Within the study of adsorption in HSE06+D4 (starting from r2SCAN's structures), the (10-10) face of C3Nb4Si (No. 194) is found to have a ΔE_ads of O (HSE06-D4) of -1.20 eV.

The (100) face of AuCu (No. 51) was studied in the study of adsorption in HSE06+D4 (starting from r2SCAN's structures), where its ΔE_ads of O (HSE06-D4) equals 2.09 eV, its HSE06-D4 adsorption energy of OH equals 0.69 eV and its HSE06-D4 adsorption energy of O relative to that of OH equals 1.40 eV.